At the r2SCAN meta-GGA level, Ca2InSbN4 in Pmn2_1 shows a net magnetic moment of 0.00 μB per formula unit.
At the r2SCAN meta-GGA level, RbNaCaLu4O8 in P2_1/m shows a net magnetic moment of 0.00 μB per formula unit.
At the r2SCAN meta-GGA level, NbMn2Co4Al in P4/mmm shows a net magnetic moment of 10.11 μB per formula unit.
According to r2SCAN meta-GGA, Ni3As in I-4 has a net magnetic moment of 0.00 μB per formula unit.
At the r²SCAN+U level, Sr7Cu16NbO24 in P1 (remark: the magnetic order is undecided) shows a net magnetic moment of 3.00 μB per formula unit.
According to DFT (PBEsol), Ba2CrNiO6 in P4/mmm (remark: another spin order may be lower) has a net magnetic moment of 1.55 μB per formula unit.
According to r²SCAN+U, KUOsO6 in F-43m has a net magnetic moment of 0.00 μB per formula unit.
At the r²SCAN+rVV10 level, BaPtF6 in R-3 shows a net magnetic moment of 0.00 μB per formula unit.
At the rev-vdW-DF2 level, VHf2NbO8 in I-4 (remark: another spin order may be lower) shows a net magnetic moment of 2.00 μB per formula unit.
At the OFR2 level, Mn3Cr2Fe3Co3Si5 in R3m (remark: doubtful; another spin order may be lower) shows a net magnetic moment of 8.01 μB per formula unit.
At the r2SCAN meta-GGA level, LiCoO2 in Fd-3m shows a net magnetic moment of 0.00 μB per formula unit.
At the r2SCAN meta-GGA level, HfTiCrC in P4mm shows a net magnetic moment of 0.54 μB per formula unit.